Computed values

When iridium tungsten selenide (IrWSe4) in No. 8 is calculated with r2SCAN+rVV10, the shear modulus μ is 25.1 GPa, the modulus of elasticity is 63.9 GPa, the Poisson's ratio (μ) is 0.27, the density is 8.86 g/cm³, the bulk modulus −V(∂P/∂V) is 35.6 GPa and the A^U is 6.3.